First-principles data

ScBe5 (P6/mmm, No. 191) by r2SCAN => conventional cell volume 62.46 Å³, number of formula units Z 1
InAl3P2As2 (Cmm2, No. 35) by r2SCAN => conventional cell volume 365.5 Å³, number of atoms in the cell 16
Li3Al3(PO4)3(OH)2F (P1, No. 1) by r2SCAN => conventional cell volume (Z = 2) 478.9 Å³, volume per atom 9.210 Å³
CdSnO3 (C2/m) by optB88-vdW => conventional cell volume (Z = 4) 284.3 Å³
BaYZn2Ge2 (P-3m1, No. 164) by PET-OMat-S (machine-learned potential) => conventional cell volume 144.7 Å³, number of atoms in the cell 6
AcTaO4 (Cmc2_1, No. 36) by r2SCAN => conventional cell volume 341.8 Å³, number of formula units Z 4, volume per atom 14.24 Å³
θ-copper dialuminide by revTPSS => conventional cell volume (Z = 4) 173.0 Å³
NaCaHCl2 (P4/nmm) by r2SCAN => conventional cell volume 190.9 Å³, number of atoms in the cell 10